Simulation summary

La in contact with InAs(001)
functional: r2SCAN
γ_int: -4.65 J m⁻²

Ag on Cd2SeTe(001)
functional: r2SCAN
γ_int: 0.574 J m⁻²

CoSi on BeTe(001)
functional: r2SCAN
γ_int: 2.04 J m⁻²

Gd on BP(001)
functional: r2SCAN
γ_int: -0.92 J m⁻²

TiRu in contact with BeTe(110)
functional: r2SCAN
γ_int: 1.40 J m⁻²

Hf₂Si in contact with Si(111), with segregated Cl
functional: r2SCAN
γ_int: 0.77 J m⁻²

La₅Si₃ in contact with Si(001)
functional: r2SCAN
γ_int: 0.137 J m⁻²

Re in contact with AlGaN₂(0001)
functional: r2SCAN
γ_int: 2.12 J m⁻²

Ta5B6 on AlGaN2(10-10)
functional: r2SCAN
γ_int: 2.42 J m⁻²

Fe3Si on InP(110)
functional: r2SCAN
γ_int: 1.41 J m⁻²

NiB on CdTe(110)
functional: r2SCAN
γ_int: 0.83 J m⁻²

Pd₂Ga in contact with Si(001)
functional: r2SCAN
γ_int: 0.48 J m⁻²